DFT results

crystal & symmetry & case & theory & remark & result \\
\hline
CuZr2Se4 & Fd-3m, cubic & - & r²SCAN & - & g(EF) 0.46 per eV per atom \\
CaPt5Si12 & C2/m, monoclinic & - & r²SCAN & - & bulk modulus B0 143 GPa \\
Ba2AlGeP & P21/m, monoclinic & evaluated at temperature T = 600 K & r²SCAN+rVV10 & - & force from third-order IFCs as % of that from second-order IFCs at classical thermal displacements 29; four-phonon share of heat-carrying phonon scattering in per cent 18; percent of lattice heat conduction due to interband phonon tunneling 9 \\
CsTlCo2Cl6 & C2/c, monoclinic & - & r²SCAN+U+rVV10 & - & Co-site μ_spin magnitude (incl. SOC) 2.57 Bohr magnetons \\
HfNbGaC & P-3m1 & - & GGA-PBEsol & - & formation energy per atom -0.71 eV atom⁻¹ \\
SnAsS3 & R-3 & - & mBEEF & doubtful: it includes the strain energy of another functional's geometry & formation energy per atom -0.14 eV atom⁻¹ \\
erbium antimonide (100) grown on tetragonal lead titanate (210) & - & - & r²SCAN+rVV10 & - & closest atomic contact across the interface 2.25 Å; interface dipole 0.72 eV \\
ScZr2 & Cmcm, orthorhombic & - & r²SCAN & - & small-sphere absorption in water over the 400–700 nm range 13 μm²/μm³; small-sphere absorption in water over the 700–1350 nm range 4.3 μm²/μm³ \\
CaMnNb2N4 & Cmcm, orthorhombic & - & r²SCAN & - & shear modulus G 118 GPa; Young's modulus 294 GPa; Poisson ratio (ν) 0.25; density 6.08 g cm⁻³; hydrostatic bulk modulus 196 GPa; elastic anisotropy index Aᵁ 0.15 \\
Co3O2F4 & P21/c, monoclinic & - & r²SCAN+U & - & root-mean-square displacement of Co along one axis at 298 K 0.070 Å; root-mean-square displacement of O along one axis at 298 K 0.084 Å; root-mean-square displacement of F along one axis at 298 K 0.093 Å \\
Sr3Pt4Zn4 & Immm, orthorhombic & - & r²SCAN & - & Pt 5d electron count per atom (filled states) 9.5; normalized first moment of the occupied Pt 5d projected density of states about EF -2.98 eV; Zn 3d electron count per atom (filled states) 10; normalized first moment of the occupied Zn 3d projected density of states about EF -7.34 eV \\
HfPd5Sn & P4/mmm, tetragonal & - & r²SCAN & - & CIE 1976 lightness 83; a* coordinate in CIELAB color space -1; b* 3; chroma (C*ab) 3 \\
CrB-type TaB & - & -0.8% biaxial strain parallel to (001) & GGA-PBEsol & - & lowest zone-centre optic mode frequency (negative when imaginary) 175.6 1/cm \\
BiAlO3 & R-3, rhombohedral & evaluated at temperature T = 600 K & r²SCAN+rVV10 & - & median vg of heat-carrying phonons along the direction of lowest κ 1.9 km/s; κ-weighted median phonon lifetime for transport along the least conductive direction 77 ps \\
CsInBiH & P3m1, trigonal & -2% biaxial strain parallel to (0001) & sX-LDA & - & strong-absorption edge at α = 10 × 10⁴ cm⁻¹ 1.815 eV; reflectivity at 589 nm 30.50 %; index of refraction at 589 nm 3.347; extinction coefficient κ (λ = 589 nm) 0.608; index of refraction at 193 nm 0.759; extinction coefficient κ (λ = 193 nm) 1.606 \\
NaLi3MnN3 & R-3 & - & HSE & - & magnitude of the largest Mn magnetic moment within atomic spheres 1.09 Bohr magnetons \\
BaPdMoO6 & P312, trigonal & evaluated at temperature T = 600 K & r²SCAN & - & median mean free path of heat-carrying phonons 4.6 nm; median group velocity of heat-carrying phonons 2.5 km/s; median lifetime of heat-carrying phonons 1.9 ps \\
Mg2HfPt3 & P-3m1, trigonal & - & r²SCAN & - & worst-axis ρ0λ 11.3 ×10⁻¹⁶ Ω m² \\
Ta6Co16Si7 & Fm-3m & - & r²SCAN+DMFT at 600 K with a fixed double counting & - & magnetic-ion character at the poorer band edge in DMFT, set to 0 if gapless or if a wide band determines the gap 0.00 % \\
Fe13Co3 & P4/mmm, tetragonal & - & r²SCAN & - & formation energy per atom -0.10 eV atom⁻¹ \\
ordered CuAlTe1.5Se0.5 & C2, monoclinic & - & r²SCAN+rVV10 & - & energy offset between the first and second valence bands 0.05 eV \\
CH3I & Pnma & - & HSE & - & theoretical Eg^dir 4.52 eV; theoretical fundamental gap including spin–orbit effects 4.32 eV; theoretical minimum direct band gap with spin-orbit coupling 4.35 eV \\
pentatitanium trisilicide (10-10) grown on zinc orthostannate (100) [spinel (110)] & - & - & r²SCAN+rVV10 & this method failed a lab check: work of separation & work per unit area to separate the interface into two free surfaces 3.70 J/m2 \\
CaSn & Cmcm, orthorhombic & - & PBEsol + spin-orbit coupling & - & phonon energy at which the cumulative resistivity at 77 K reaches 50% of its total 9.3 meV \\
rhombohedral NdOF & - & evaluated at temperature T = 600 K & r²SCAN & - & median mean free path of heat-carrying phonons 13 nm; median group velocity of heat-carrying phonons 2.9 km/s; median lifetime of heat-carrying phonons 4.3 ps \\
Ba2PbTeO6 & C2/m, monoclinic & - & r²SCAN & - & Te 5s electron count per atom (filled states) 0.7; mean energy of the filled tellurium 5s states measured from the valence band edge -9.74 eV; Te 5p electron count per atom (filled states) 1.3; mean energy of the filled tellurium 5p states measured from the valence band edge -5.54 eV; O 2p electron count per atom (filled states) 5.2; mean energy of the filled oxygen 2p states measured from the valence band edge -2.67 eV \\
AuAsOS & P21, monoclinic & Se_As center, 2a (0.45, 0.39, 0.7), allowed μi giving the lowest defect ΔHf & r²SCAN with HSE06 band edges & - & E_f(q = +1, EF = E_VBM) 0.85 eV; E_f(q = 0, EF = E_VBM) 1.54 eV; E_f(q = -1, EF = E_VBM) 3.06 eV \\
BaZrGeO5 & C2/c, monoclinic & Al_Ge center, on 1 of 4 sublattice sites & r²SCAN+rVV10 & - & net magnetic moment of the simulation cell (spin only) 1 Bohr magnetons; largest atomic spin magnetic moment 0.513 Bohr magnetons \\
HgBeSe2 & Pna21, orthorhombic & - & r²SCAN & - & electron Fröhlich coupling constant 0.634; stabilisation energy of the electron polaron 13 meV; polaronic electron mass 0.17 mₑ; hole–LO-phonon Fröhlich coupling αh 1.30; binding energy of the hole polaron 27 meV; mean polar LO phonon energy 20 meV \\
La3Pd3In2Sn & Amm2, orthorhombic & - & r²SCAN & - & La 5d partial density of states at the Fermi level per eV per La atom 0.80; La 4f partial density of states at the Fermi level per eV per La atom 0.11; Pd 4d partial density of states at the Fermi level per eV per Pd atom 0.17; In 5s partial density of states at the Fermi level per eV per In atom 0.036; In 5p partial density of states at the Fermi level per eV per In atom 0.73; Sn 5s partial density of states at the Fermi level per eV per Sn atom 0.025 \\
C20H22Cl2CuN2O2 & P-1, triclinic & - & r²SCAN+rVV10 & - & energy above the convex hull 227 meV/atom; atomisation energy per atom 4.79 eV atom⁻¹; density 1.67 g cm⁻³ \\
Na2S5 & Pnma, orthorhombic & - & r²SCAN shifted to the HSE06 gap & - & refractive index n (λ → ∞) 2.09; high-frequency relative permittivity 4.36; index of refraction at 589 nm 2.20; long-wavelength birefringence 0.263; birefringence at 589 nm 0.342; Abbe value 11 \\